Computed values

1. Mn2TaGa in P4/mmm: r2SCAN nearest neighbours (Mn–Ga) 2.68 Å, nearest neighbours (Mn–Ta) 2.70 Å